First-principles data

C5H5CoN5O3 (space group P-1) was studied in r²SCAN+rVV10, where its electron mass (at 4° from a) equals 3.7 m_e, its electron mass (at 18° from [011]) equals 17 m_e and its electron mass (at 12° from [01−1]) equals 23 m_e.